hexagonal IrNiZr (space group #194); r²SCAN; V/N: 15.0 Å³/atom